| Crystal | Symmetry | Functional | Unit cell volume (8 atoms) [Å³] |
|---|---|---|---|
| CoCu | P4/nmm, No. 129 | PBEsol | 87.14 |